First-principles data

CsZnBe3F9 (space group P-6c2) was studied in DFT-r2SCAN, where its in-plane (ab) electron effective mass equals 0.64 m₀ and its effective mass of electrons along the crystallographic c axis equals 0.57 m₀.

Within r2SCAN+rVV10, Cs2NiRh2Se4 (space group No. 69) is found to have an electron mass parallel to the a-axis of 2.2 m₀, a me* along b of 4.7 m₀ and an effective mass of electrons along the crystallographic c axis of 43 m₀.

C16H15 (space group No. 2) was studied in r2SCAN+rVV10, where its electron effective mass me* (10° off the b-axis) equals 1.0 m₀ and its effective electron mass at 12° to the a* axis equals 4.1 m₀.

Within r2SCAN+U, MgVP4O12 (space group No. 15) is found to have an effective electron mass at 15° to the a* axis of 0.50 m₀, a me* along b of 0.52 m₀ and a me* at 15° from c of 0.58 m₀.

Within r2SCAN+U, BaFe2(P2O7)F2 (space group No. 59) is found to have an electron mass parallel to the a-axis of 7.7 m₀, a me* along b of 25 m₀ and an effective mass of electrons along the crystallographic c axis of 40 m₀.

Within r2SCAN+rVV10, Li2Sn3Br8 (space group C2/m) is found to have a me* along b of 0.36 m₀, a me* at 4° from c of 0.50 m₀ and an effective electron mass at 4° to the a* axis of 2.0 m₀.

Within r2SCAN+rVV10, C10H8F5O4Re (space group No. 2) is found to have an effective mass of electrons (16° from the normal to the a–c plane) of 12 m₀ and an electron effective mass at 14° from [101] of 31 m₀.

Within r2SCAN+rVV10, CuAlP2Se6 (space group No. 146) is found to have an in-plane (ab) electron effective mass of 0.15 m₀ and an effective mass of electrons along the crystallographic c axis of 1.7 m₀.

Within r2SCAN+rVV10, Ba2SrSnSe4 (space group P2/m) is found to have a me* along b of 0.43 m₀, an electron effective mass at 4° from [101] of 0.46 m₀ and an electron effective mass at 5° from [10−1] of 0.52 m₀.

Na2ZrF6 (space group No. 14) was studied in DFT-r2SCAN, where its electron effective mass in a direction tilted 17 degrees from the a axis equals 33 m₀.

Within DFT-r2SCAN, Zn3O(SO4)2 (space group No. 63) is found to have an effective mass of electrons along the crystallographic c axis of 0.43 m₀, an electron mass parallel to the a-axis of 0.46 m₀ and a me* along b of 0.49 m₀.

K4CeY3S8 (space group R-3m) was studied in r2SCAN+rVV10, where its in-plane (ab) electron effective mass equals 0.65 m₀ and its effective mass of electrons along the crystallographic c axis equals 0.81 m₀.

IrCl6F2 (space group No. 14) was studied in r2SCAN+rVV10, where its effective electron mass at 21° to the a* axis equals 2.9 m₀ and its me* along b equals 10 m₀.

Ac(HF)(BF4)2F (space group P21/m) was studied in DFT-r2SCAN, where its me* at 28° from c equals 0.57 m₀, its effective electron mass at 28° to the a* axis equals 0.64 m₀ and its me* along b equals 0.65 m₀.

Li10N3At (space group No. 187) was studied in DFT-r2SCAN, where its in-plane (ab) electron effective mass equals 0.40 m₀ and its effective mass of electrons along the crystallographic c axis equals 0.35 m₀.

TlHg3Sb2Br3 (space group Pbcm) was studied in r2SCAN+rVV10, where its electron mass parallel to the a-axis equals 0.22 m₀, its effective mass of electrons along the crystallographic c axis equals 0.23 m₀ and its me* along b equals 0.55 m₀.